Simulation summary

formula	symmetry	system	method	result
Mg2Sb	#139	-	r²SCAN	volume per atom 23 Å^3/atom
RbTl2NbO4	Pmn21	-	r2SCAN+rVV10	4p-projected electron count per Rb site in the occupied bands 5.9; occupied Rb 4p band centre relative to the VBM -9.83 eV; 6s-projected electron count per Tl site in the occupied bands 1.7; occupied Tl 6s band centre relative to the VBM -3.75 eV; 6p-projected electron count per Tl site in the occupied bands 0.7; occupied Tl 6p band centre relative to the VBM -2.79 eV
NaAgZn2F6	C2/c	-	r²SCAN	E_hull 61 meV per atom; cohesive energy Ec 3.55 eV/atom; mass density 4.74 g/cm^3
P42/mnm TiO2(110) covered by P42/nmc ZrO2(100)	-	-	r2SCAN+rVV10	W_sep 1.36 J/m^2; d_min (film–substrate) 1.74 Å; interface dipole potential step ΔV -1.62 eV
Hf2WCu	P4/mmm	-	GGA-PBEsol	frequency of the lowest Γ-point optical mode (negative values denote imaginary frequencies) 95.93 cm^-1
monoclinic ZrO2	-	Ca dopant on a Zr site next to a F dopant on an O site	PBE0	Eb ((Ca(Zr)-F(O))⁻ from Ca(Zr)²⁻ + F(O)⁺, positive means attraction) 0.88 eV
triclinic V2CoO6	-	300 K	r2SCAN+U	wavenumber below which vibrational modes carry 50% of the heat current 70 cm^-1; wavenumber below which vibrational modes carry 90% of the heat current 208 cm^-1
(110) L12 InMg3 surface	-	top layer half a layer of MgIn, then 2 Mg	r²SCAN	Mg surface-atom displacement along the outward normal, referenced to the slab center -0.11 Å; In surface-atom displacement along the outward normal, referenced to the slab center -0.19 Å
BeCd2ZnSe4	R3m	-	r²SCAN	calculated minimum direct band gap 1.459 eV
Mg3Rb2CsH9	#160	-	r²SCAN	low-frequency dielectric constant 8
Ge3Se2	#164	-	HSE	formation energy per atom -0.1 eV/atom
Re2B3	#166	-	r²SCAN	net spin moment 0.0 μ_B/atom